Computed values

When Sc6AgGa3 [P21/m] is calculated with r2SCAN meta-GGA, the first-neighbor distance r(Sc–Ga) is 2.75 angstrom, the first-neighbor distance r(Sc–Ag) is 2.76 angstrom and the Sc–Sc nearest-neighbor distance is 2.96 angstrom.
When KPuGe<sub>2</sub>Br<sub>8</sub> [P-1] is calculated with r2SCAN+rVV10, the first-neighbor distance r(Ge–Br) is 2.46 angstrom, the first-neighbor distance r(Pu–Br) is 2.86 angstrom and the first-neighbor distance r(K–Br) is 3.16 angstrom.
When Br8CeFe2 [C2/m] is calculated with r2SCAN+U+rVV10, the first-neighbor distance r(Fe–Br) is 2.32 angstrom and the first-neighbor distance r(Ce–Br) is 2.81 angstrom.
We ran r2SCAN+U on PbLaFe2O6 [Imm2] and found that its first-neighbor distance r(Fe–O) is 1.96 angstrom, its first-neighbor distance r(La–O) is 2.45 angstrom and its first-neighbor distance r(Pb–O) is 2.55 angstrom.
When TiS [P6<sub>3</sub>/mmc] is calculated with r2SCAN meta-GGA, the first-neighbor distance r(Ti–S) is 2.48 angstrom.
We ran r2SCAN meta-GGA on Ca2PtAu3Al4 [P-4m2] and found that its first-neighbor distance r(Au–Al) is 2.52 angstrom, its first-neighbor distance r(Pt–Al) is 2.52 angstrom and its first-neighbor distance r(Ca–Au) is 3.31 angstrom.
When Rb<sub>4</sub>Ca<sub>3</sub>Br<sub>10</sub> [I4/mmm] is calculated with r2SCAN+rVV10, the first-neighbor distance r(Ca–Br) is 2.80 angstrom and the first-neighbor distance r(Rb–Br) is 3.34 angstrom.
When DySnF<sub>7</sub> [P2<sub>1</sub>] is calculated with r2SCAN meta-GGA, the first-neighbor distance r(Sn–F) is 1.96 angstrom and the first-neighbor distance r(Dy–F) is 2.16 angstrom.
We ran r2SCAN meta-GGA on MgGa<sub>2</sub> [P6/mmm] and found that its Ga–Ga nearest-neighbor distance is 2.62 angstrom and its first-neighbor distance r(Mg–Ga) is 3.03 angstrom.
When NiTa<sub>8</sub>C<sub>4</sub>S<sub>8</sub> [R-3m] is calculated with r2SCAN meta-GGA, the first-neighbor distance r(Ta–C) is 2.21 angstrom, the first-neighbor distance r(Ni–S) is 2.41 angstrom and the first-neighbor distance r(Ta–S) is 2.48 angstrom.
When WFe5 [F-43m] is calculated with r2SCAN meta-GGA, the Fe–Fe nearest-neighbor distance is 2.36 angstrom and the first-neighbor distance r(W–Fe) is 2.77 angstrom.
We ran r2SCAN meta-GGA on Li<sub>2</sub>UNpN<sub>4</sub> [I-4m2] and found that its first-neighbor distance r(U–N) is 2.20 angstrom, its first-neighbor distance r(Li–N) is 2.22 angstrom and its first-neighbor distance r(Np–N) is 2.26 angstrom.
We ran r2SCAN meta-GGA on Y<sub>2</sub>Ti<sub>2</sub>O<sub>7</sub> [C2/m] and found that its first-neighbor distance r(Ti–O) is 1.82 angstrom and its first-neighbor distance r(Y–O) is 2.22 angstrom.
We ran r2SCAN meta-GGA on zinc-blende BeS and found that its first-neighbor distance r(Be–S) is 2.11 angstrom.
When La<sub>5</sub>SnBi<sub>4</sub> [I4/m] is calculated with r2SCAN+rVV10, the first-neighbor distance r(La–Bi) is 3.30 angstrom and the first-neighbor distance r(La–Sn) is 3.30 angstrom.
We ran r2SCAN+rVV10 on Hg3PaCl6 [C2/m] and found that its first-neighbor distance r(Pa–Cl) is 2.53 angstrom and its Hg–Hg nearest-neighbor distance is 2.68 angstrom.
When K<sub>5</sub>CuAs<sub>2</sub> [P6<sub>3</sub>/mmc] is calculated with r2SCAN+rVV10, the first-neighbor distance r(Cu–As) is 2.30 angstrom, the first-neighbor distance r(K–Cu) is 3.28 angstrom and the first-neighbor distance r(K–As) is 3.29 angstrom.
We ran r2SCAN meta-GGA on La<sub>3</sub>Co<sub>4</sub>Ga<sub>2</sub> [C2/m] and found that its Co–Co nearest-neighbor distance is 2.37 angstrom, its first-neighbor distance r(Co–Ga) is 2.42 angstrom and its first-neighbor distance r(La–Co) is 2.72 angstrom.
When TlVBr<sub>2</sub>F [P4/mmm] is calculated with r2SCAN+U+rVV10, the first-neighbor distance r(V–F) is 2.03 angstrom, the first-neighbor distance r(V–Br) is 2.68 angstrom and the first-neighbor distance r(Tl–Br) is 3.36 angstrom.
We ran r2SCAN meta-GGA on La2Rh2CuGe3 [Amm2] and found that its first-neighbor distance r(Cu–Ge) is 2.40 angstrom, its first-neighbor distance r(Rh–Ge) is 2.48 angstrom and its first-neighbor distance r(La–Ge) is 3.22 angstrom.
We ran r2SCAN meta-GGA on PtCu<sub>4</sub>Zn<sub>5</sub> [P4/mmm] and found that its first-neighbor distance r(Cu–Zn) is 2.52 angstrom and its first-neighbor distance r(Pt–Zn) is 2.65 angstrom.
We ran r2SCAN meta-GGA on MgCu4ZnIn2 [P4/mmm] and found that its first-neighbor distance r(Cu–In) is 2.65 angstrom, its first-neighbor distance r(Cu–Zn) is 2.65 angstrom and its first-neighbor distance r(Mg–Cu) is 2.74 angstrom.
We ran r2SCAN meta-GGA on CaAg<sub>4</sub>Zn [Pmma] and found that its first-neighbor distance r(Ag–Zn) is 2.54 angstrom and its first-neighbor distance r(Ca–Zn) is 2.93 angstrom.
We ran r2SCAN meta-GGA on Rb<sub>2</sub>CoNp<sub>3</sub>O<sub>12</sub> [R-3m] and found that its first-neighbor distance r(Co–O) is 1.88 angstrom, its first-neighbor distance r(Np–O) is 1.92 angstrom and its first-neighbor distance r(Rb–O) is 3.21 angstrom.
We ran r2SCAN meta-GGA on HfSb [P2<sub>1</sub>3] and found that its first-neighbor distance r(Hf–Sb) is 2.92 angstrom.
When RbMgPuSe<sub>3</sub> [Cmcm] is calculated with r2SCAN+rVV10, the first-neighbor distance r(Mg–Se) is 2.53 angstrom, the first-neighbor distance r(Pu–Se) is 2.94 angstrom and the first-neighbor distance r(Rb–Se) is 3.47 angstrom.
We ran r2SCAN meta-GGA on CaLaPtCu [Amm2] and found that its first-neighbor distance r(Pt–Cu) is 2.68 angstrom, its first-neighbor distance r(La–Pt) is 3.05 angstrom and its first-neighbor distance r(Ca–Cu) is 3.07 angstrom.
We ran r2SCAN meta-GGA on Li<sub>3</sub>Mg<sub>2</sub>PuO<sub>6</sub> [C2/m] and found that its first-neighbor distance r(Li–O) is 2.07 angstrom, its first-neighbor distance r(Mg–O) is 2.09 angstrom and its first-neighbor distance r(Pu–O) is 2.09 angstrom.
We ran r2SCAN+U on SrNi2F8 [C2] and found that its first-neighbor distance r(Ni–F) is 1.77 angstrom and its first-neighbor distance r(Sr–F) is 2.49 angstrom.
We ran r2SCAN meta-GGA on Sr<sub>6</sub>AgIn<sub>5</sub> [Cmmm] and found that its first-neighbor distance r(Sr–Ag) is 3.43 angstrom and its first-neighbor distance r(Sr–In) is 3.44 angstrom.
When KFeZrS<sub>3</sub> [Cmcm] is calculated with r2SCAN meta-GGA, the first-neighbor distance r(Fe–S) is 2.28 angstrom, the first-neighbor distance r(Zr–S) is 2.61 angstrom and the first-neighbor distance r(K–S) is 3.15 angstrom.
We ran r2SCAN+U+rVV10 on RbMnSn<sub>2</sub>Cl<sub>8</sub> [P-1] and found that its first-neighbor distance r(Mn–Cl) is 2.29 angstrom, its first-neighbor distance r(Sn–Cl) is 2.56 angstrom and its first-neighbor distance r(Rb–Cl) is 3.30 angstrom.